First-principles data

r2SCAN+U run on monoclinic Mg₃WO₆ (space group P2₁/c) finished: magnetization M = 0.0 Bohr magnetons per atom
DD-RSH-CAM run on hexagonal Ba₃(BO₃)As (space group P6₃/mmc), Si_{B} defect finished: trap level Et − Ev (+1/0) = 1.09 eV, trap depth Ec − Et (+1/0) = 1.78 eV, trap level Et − Ev (0/-1) = 1.59 eV, trap depth Ec − Et (0/-1) = 1.29 eV
HSE06 hybrid DFT run on fluorite CaF₂, nearest-neighbor V_{F}–V_{Ca} pair finished: Eb (> 0 is attractive) for V_{Ca}[-1] + V_{F}[+1] -> (V_{Ca}-V_{F})[0] = 1.00 eV, Eb (> 0 is attractive) for V_{Ca}[-2] + V_{F}[+1] -> (V_{Ca}-V_{F})[-1] = 1.37 eV, Eb (> 0 is attractive) for V_{Ca}[-2] + V_{F}[0] -> (V_{Ca}-V_{F})[-2] = 0.07 eV
DFT (PBEsol) run on In2TeSe (space group P4mm) finished: θD from elastic constants = 167.4 K
r2SCAN+rVV10 run on Al₂O₃-HfO₂-TiO₂ glass (molar ratio 38.9:47.2:13.9) (remark: a learned potential made the glass) finished: harmonic phonon specific heat at 500 K = 0.539 J g⁻¹ K⁻¹, harmonic phonon specific heat at 600 K = 0.563 J g⁻¹ K⁻¹
r2SCAN meta-GGA run on HfSeH2 (space group R3m), -1.5% biaxial strain in the (0001) plane finished: lowest zone-centre optic mode frequency (negative when imaginary) = 174.1 cm⁻¹
r2SCAN+rVV10 run on BaSeS2 (space group P-421m) finished: shear modulus μ = 27.6 GPa, E-modulus = 67.9 GPa, Poisson's ratio = 0.23, volumetric mass density = 4.58 g/cm³, bulk modulus = 41.3 GPa, universal anisotropy index A^U = 0.34
r2SCAN meta-GGA run on rhombohedral AgPd₂Rh₃Se₈ (space group R3m) finished: interband imaginary permittivity ε″ at 0.5 eV = 43, interband imaginary permittivity ε″ at 0.75 eV = 16, interband imaginary permittivity ε″ at 1 eV = 13, interband imaginary permittivity ε″ at 1.25 eV = 18, interband imaginary permittivity ε″ at 1.5 eV = 16, interband imaginary permittivity ε″ at 2 eV = 15
r2SCAN meta-GGA run on trigonal Zn₃MnS₄ (space group P3m1) finished: paramagnetic Curie temperature θp = -691 K
r2SCAN meta-GGA run on tetragonal SrAg₂Si₂ (space group I4/mmm) finished: ρph(300 K) along the best-conducting direction (r2SCAN) = 7.68 μΩ·cm
r2SCAN meta-GGA run on Ca3OsN3 (space group P63/m) finished: electron count per formula unit in the interstitial region = 0.07
r2SCAN meta-GGA run on zinc-blende Ge₀.₅Si₀.₅, Mgᵢ defect (remark: may include the filling of a band) finished: Mg binding energy (one added atom) = -2.59 eV, insertion voltage for a single Mg atom = -1.30 V
MS1 run on cubic VCu (space group Pm-3m) finished: E_f = 0.2 eV atom⁻¹
r2SCAN+rVV10 run on monoclinic NaScGeTe₃ (space group P2₁/m) finished: occupied Te 5s band centre relative to the VBM = -11.00 eV, 5p-projected electron count per Te site in the occupied bands = 4.6, occupied Te 5p band centre relative to the VBM = -2.48 eV
r2SCAN meta-GGA run on orthorhombic NaAg(NO₂)₂ (space group Fdd2) finished: E_f = -0.5 eV atom⁻¹
r2SCAN+rVV10 run on monoclinic Rb₃CeSc₂Se₆ (space group C2/m) finished: convex hull distance ΔE_hull = 18 meV/atom, atomisation energy per atom = 4.52 eV atom⁻¹, volumetric mass density = 4.57 g/cm³
HSE06 + spin-orbit coupling run on monoclinic Ba₂CaSnTe₄ (space group P2/m), n-type conduction finished: maximum power factor per unit relaxation time (PF/τ) at 300 K = 10 ×10¹⁰ W/(m K² s), maximum power factor per unit relaxation time (PF/τ) at 600 K = 34 ×10¹⁰ W/(m K² s), maximum power factor per unit relaxation time (PF/τ) at 900 K = 61 ×10¹⁰ W/(m K² s)
r2SCAN + spin-orbit coupling run on trigonal TlPt₂S₃ (space group P-3m1), n-type conduction (remark: The undoped crystal's own electrons and holes change the coefficient by 10 μV/K or more up to 10¹⁸ per cm³ at 900 K, and the second set's often at heavier doping and lower temperature too. Those values hang on the gap, and on giving electrons and holes the same relaxation time. r2SCAN usually makes a gap too narrow. HSE06 gives these bands a gap of 1.51 eV) finished: thermopower at 600 K for a doping level of 1e+18 cm⁻³ = -693 μV K⁻¹, thermopower at 600 K for a doping level of 1e+19 cm⁻³ = -495 μV K⁻¹, thermopower at 600 K for a doping level of 1e+20 cm⁻³ = -300 μV K⁻¹, thermopower at 600 K for a doping level of 1e+21 cm⁻³ = -119 μV K⁻¹
r2SCAN+rVV10 run on tetragonal Fr₂K₅O₂Cl₃ (space group I4/mmm) finished: average electron effective mass = 0.43 m0
r2SCAN+rVV10 run on KMgF₃(100) grown on SiS₂(110), fit 2 finished: ideal work of separation = 0.186 J/m2, shortest nearest-neighbor distance across the interface = 2.82 angstrom, interfacial dipole shift = 0.0365 eV
r2SCAN meta-GGA run on Ba5Ta4O15 (space group P-3m1), at 300 K finished: a-axis phonon thermal conductivity κph = 3.9 W/m·K, lattice thermal conductivity κl in the b direction = 3.9 W/m·K, c-axis phonon thermal conductivity kph = 2.4 W/m·K
B3LYP run on tetragonal Pb₄SnS₃Se₂ (space group I4/mmm), at p = 4 GPa finished: computed Eg^dir = 0.794 eV
r2SCAN+rVV10 run on monoclinic Ag₂In₂Te₃S (space group C2) finished: a-axis lattice thermal conductivity at 300 K (r2SCAN, phonon BTE) = 0.90 W/m·K, b-axis κl at T = 300 K obtained by solving the BTE with the r²SCAN functional = 0.90 W/m·K, lattice thermal conductivity along the c axis at 300 K (BTE, r2SCAN) = 0.83 W/m·K, phonon mean-free-path at a normalised accumulated thermal conductivity of 0.5 at 300 K (Peierls–Boltzmann equation, r²SCAN) = 34.9 nm, lattice contribution to the thermal conductivity at 300 K (directional average, single isotope per element, r2SCAN + BTE) = 0.85 W/m·K, τ_4ph⁻¹/τ_tot⁻¹ for heat-carrying modes (r2SCAN-BTE, T = 300 K) = 28.4 %
r2SCAN+U shifted to the HSE06 gap run on trigonal KW₃Cl₉ (space group P-31m) finished: refractive index at 589 nm (E ⊥ c) = 2.38, nc(589 nm) = 2.37
r2SCAN+U+rVV10 run on monoclinic RbK₂MnCl₆ (space group P2₁/c) finished: EFG Vzz (Rb) = 3.21 ×10²¹ V/m², EFG asymmetry parameter η at the Rb site = 0.86, magnitude of the Rb quadrupole coupling constant = 10.4 MHz, highest-frequency Rb NQR line = 5.78 MHz, EFG Vzz (K) = 1.15 ×10²¹ V/m², EFG asymmetry parameter η at the K site = 0.83
HSE06 hybrid DFT run on Rb3Pa2Se5Cl2 (space group I4/mmm) finished: computed E_gap = 0.0 eV
r2SCAN+rVV10 with HSE06 band edges run on Fd-3m LaPt2(111) on R-3 ZnSnF6(01-12) (remark: this method failed a lab check: a barrier's change between two metals on one substrate) finished: barrier height ΦBn = -0.04 eV, barrier height ΦBp = 6.36 eV
DSH run on monoclinic NaAuBaTeSe (space group P2) finished: computed E_gap = 3.3 eV
r2SCAN+rVV10 with HSE06 band edges run on monolayer Bi₂Se₃ stacked on monolayer GaS (remark: this method failed a lab check: barrier for holes) finished: ΔEv (bottom layer relative to the top layer) = -0.513 eV
r2SCAN meta-GGA run on Y4Co3 (space group P-3) finished: computed E_gap = 0.0 eV
r2SCAN meta-GGA run on Sr2Cu4As3P (space group P-4m2) finished: E_f = -0.6 eV atom⁻¹
HSE06 hybrid DFT run on triclinic C₁₆H₂₄N₆O₆S₂ (space group P-1) finished: computed Eg^dir = 5.17 eV, bandgap calculated with spin–orbit coupling (SOC) = 5.04 eV